{"compound": "Cs2CaThTe4", "space_group": "P2/m", "system": "at 300 K", "method": "r²SCAN+rVV10", "frequency below which heat is carried in 100 nm grains (50%) [cm-1]": 37, "frequency below which heat is carried in 100 nm grains (90%) [cm-1]": 77}